tetragonal ZnInGaTe4 [I-4, no. 82] by r2SCAN+rVV10 → total magnetic moment per formula unit 0.00 μB
tetragonal W8Al [I4/mmm, no. 139] by r2SCAN → total magnetic moment per formula unit 0.00 μB
trigonal CoPtNi [P3m1, no. 156] by PBEsol (remark: another spin order may be lower) → total magnetic moment per formula unit 2.75 μB
Ca4MnF10 [R-3m] by r2SCAN+U → total magnetic moment per formula unit 0.00 μB
U3Pt3Sb4 [I-43d] by PBE → total magnetic moment per formula unit 6.0 μB
monoclinic KVSe2O8 [C2/m, no. 12] by SCAN (remark: another spin order may be lower) → total magnetic moment per formula unit 2.00 μB
hexagonal Mg6IrTl2 [P-62m, no. 189] by r2SCAN → total magnetic moment per formula unit 0.00 μB
cubic Fe2NiGa [F-43m, no. 216] by TPSS → total magnetic moment per formula unit 4.84 μB
Ir4Co [I4/m] by r2SCAN (remark: other calculations of this phase find no net moment) → total magnetic moment per formula unit 2.36 μB
rhombohedral AgCuF6 [R-3, no. 148] by PBEsol+U (remark: doubtful: a missing or small moment may come from starting with too little spin, or none) → total magnetic moment per formula unit 0.01 μB
tetragonal CoRuIr2 [P4/mmm, no. 123] by r2SCAN → total magnetic moment per formula unit 2.14 μB
hexagonal Mg2PtSi [P63/mmc, no. 194] by r2SCAN → total magnetic moment per formula unit 0.00 μB
monoclinic MgZnSi2O6 [C2/c, no. 15] by r2SCAN → total magnetic moment per formula unit 0.00 μB
pyrochlore bismuth pyrotitanate by r2SCAN → total magnetic moment per formula unit 0.00 μB
cubic MnRu2Te [Fm-3m, no. 225] by r2SCAN → total magnetic moment per formula unit 4.90 μB
Li3RhPd [R-3m] by r2SCAN → total magnetic moment per formula unit 0.00 μB
orthorhombic copper cadmium germanium sulfide [Cmc21, no. 36] by r2SCAN → total magnetic moment per formula unit 0.00 μB
Heusler Fe2CrSi by r2SCAN → total magnetic moment per formula unit 0.00 μB
tetragonal Pu2Pt2Sn [P4/mbm, no. 127] by r2SCAN-L (remark: other calculations of this phase find no net moment) → total magnetic moment per formula unit 10.02 μB
trigonal VHfS2Se2 [P-3m1, no. 164] by HSE06 (remark: another spin order may be lower) → total magnetic moment per formula unit 1.01 μB
tetragonal KVF2Cl2 [P4/mmm, no. 123] by r2SCAN (remark: another spin order may be lower) → total magnetic moment per formula unit 2.00 μB
monoclinic NaBaCoF6 [Cc, no. 9] by PBE+U (remark: another spin order may be lower) → total magnetic moment per formula unit 4.00 μB
CrNbSe4 [Pmn21] by PBE (remark: another spin order may be lower) → total magnetic moment per formula unit 2.58 μB
trigonal NaBaVF6 [P312, no. 149] by r2SCAN+SOC → total magnetic moment per formula unit 2.00 μB